AlGaN2(010) [wurtzite (10-10)] with a MgAg(110) overlayer, lattice match 3
functional: r²SCAN+rVV10
remark: this method failed a lab check: work of separation
work of interfacial separation: 1.65 J m-2

monoclinic NaZn(BH4)3 in P2_1/c, no. 14
functional: r²SCAN shifted to the HSE06 gap
b-axis refractive index at 589 nm: 1.57
refractive index n at 589 nm for polarisation normal to (100): 1.62
index of refraction for c-polarized light (589 nm): 1.62

tetragonal ordered Hf0.25Zr0.75O2 in I-42m, no. 121, Nb-for-Zr substitution, site 4d at 0 0.5 0.25
functional: r²SCAN with HSE06 band edges
zero-phonon line (ZPL) for hole capture at q = 0: 4.06 eV
reorganisation energy λ for hole capture by a centre of charge 0: 0.95 eV
average phonon energy ⟨ħω⟩ for hole trapping at a defect of charge 0: 68 meV
lower limit on the Huang–Rhys factor for hole capture by a center of charge 0: 14.1
classical nonradiative hole-trapping barrier (defect charge 0 before capture): 2.53 eV
Eem (radiative h⁺ capture, initial charge 0): 3.11 eV

triclinic C20H24CdCl2N8 in P-1, no. 2
functional: r²SCAN+rVV10
1s-projected electron count per H site in the occupied bands: 0.6
band center ε_1s − E_VBM of occupied H states: -6.72 eV
3p-projected electron count per Cl site in the occupied bands: 5.7
band center ε_3p − E_VBM of occupied Cl states: -1.93 eV

orthorhombic NbVAl in Imma, no. 74
functional: r2SCAN
enthalpy of formation: -0.25 eV/atom

h-BN, interstitial F atom
functional: r²SCAN+rVV10 with HSE06 band edges
remark: further charges may be stable
zero-phonon energy for electron capture at a centre of charge 0: 4.08 eV
relaxation energy for electron capture in charge state 0: 0.94 eV
mean phonon energy ħω for electron capture at q = 0: 107 meV
classical energy barrier to non-radiative electron capture by the defect in charge state 0: 2.64 eV
emission peak energy for radiative electron capture in charge state 0: 3.14 eV
photoluminescence linewidth at 300 K for recombination of a conduction-band electron with the defect in charge state 0: 0.76 eV

monoclinic ordered Sc0.125Ga0.875N in Cm, no. 8, at 600 K
functional: r2SCAN
phonon frequency below which 50% of the heat is carried: 96 cm-1
phonon frequency below which 90% of the heat is carried: 198 cm-1

orthorhombic Mo2Co6P3 in Pmmn, no. 59
functional: r2SCAN
main component Vzz of the EFG tensor at Mo: -7.73 ×10²¹ V/m²
quadrupole asymmetry parameter for molybdenum: 0.16
Mo quadrupolar coupling constant CQ (absolute value): 4.11 MHz
Mo NQR frequency ν_NQR (highest line): 1.23 MHz

RbLiHfF6 in P-31c
functional: r2SCAN
shear modulus: 12.2 GPa
elastic modulus: 31.8 GPa
lateral contraction ratio ν: 0.30
mass per unit volume: 4.17 g cm⁻³
bulk modulus of elasticity: 26.7 GPa
Ranganathan–Ostoja-Starzewski anisotropy index: 1.2

tetragonal Sr2MnRh3Ge4 in P-4m2, no. 115
functional: r2SCAN
magnetization M: 0.31 Bohr magnetons per atom

cubic Ag3AsS4 in P-43n, no. 218
functional: r2SCAN
rate of change of the band gap with pressure: 17.0 meV/GPa
computed ∂Eg/∂(ln V): -0.97 eV
computed volume deformation potential of the minimum direct band gap: -0.94 eV
bulk modulus of elasticity: 56.8 GPa

amorphous C38Si38H24 at 2.109 g/cm³
functional: r²SCAN+rVV10
remark: a learned potential made the glass
isochoric specific heat capacity from harmonic phonons at 500 K: 1.17 J/g·K
isochoric specific heat capacity from harmonic phonons at 600 K: 1.26 J/g·K

orthorhombic CsMgAgTe2 in Cmme, no. 67
functional: r²SCAN+D3(BJ)
remark: without LO-TO splitting
highest-frequency Γ mode without LO–TO splitting: 297 cm-1

monoclinic PbZrO3 in P2_1/c, no. 14, at 300 K
functional: r2SCAN
phonon frequency below which 50% of the heat is carried: 39 cm-1
phonon frequency below which 90% of the heat is carried: 203 cm-1

rhombohedral MgZr2 (0001) surface in R-3m, no. 166, half a layer of Mg termination above Zr
functional: r2SCAN
work function: 3.12 eV

L12 TiIr3 in Pm-3m
functional: PET-OMAD-S (machine-learned potential)
longitudinal sound speed in the polycrystalline material: 5.404 km s⁻¹
S-wave velocity of the polycrystalline material: 3.145 km s⁻¹
Debye temperature from elastic constants: 430.4 K

MoIr4Al5 in P4/mmm
functional: PBEsol
D(E) averaged from about 0.2 eV below to about 0.2 eV above EF: 0.428 states/eV per atom
Voigt–Reuss–Hill shear modulus: 108.7 GPa
Young's modulus (Voigt–Reuss–Hill average): 281.8 GPa
elastic stiffness constant C11: 342.7 GPa
elastic stiffness constant C12: 195.2 GPa
elastic stiffness constant C13: 168.6 GPa

monoclinic Li2CoMn(PO4)2 in P2_1/m, no. 11
functional: r²SCAN+U
antiferromagnetic transition temperature: 35 K
mean-field ordering temperature: 50 K
Curie-Weiss temperature θCW: -46 K
bandwidth of the spin-wave dispersion: 8.8 meV
maximum spin-wave velocity: 2.5 km s⁻¹
minimum spin-wave velocity: 1.6 km s⁻¹

LaZn5(10-10) with an Ag(100) overlayer
functional: r²SCAN+rVV10
work of interfacial separation: 2.08 J m-2
shortest interatomic distance across the interface: 2.45 angstrom
ΔΦ (Ag relative to LaZn5): 0.18 eV

cubic SrLaAuSn in F-43m, no. 216
functional: HSE06
computed electronic band gap: 0.00 eV

hexagonal Ni7Ag2 in P-62m, no. 189
functional: EAM (force field)
incompressibility: 129 GPa

B-type Sc2O3 in C2/m
functional: r2SCAN
upper limit of the phonon spectrum: 738 cm-1
zone-center wavenumber νLO of the highest longitudinal mode: 738 cm-1
average phonon frequency: 370 cm-1
ΘD from the first moment of the phonon DOS: 710 K
largest gap in the phonon spectrum: 0 cm-1
vibrational energy at 0 K: 68.9 meV atom⁻¹

rhombohedral Ga3AlN2P2 (11-20) surface in R3m, no. 160, 3.5 Å film
functional: HSE06
remark: doubtful: it includes the strain energy of another functional's geometry
E_surf: 0.39 J m-2

orthorhombic PtCu5Al2 in Pbam, no. 55
functional: r2SCAN
DOS at EF: 0.32 per eV per atom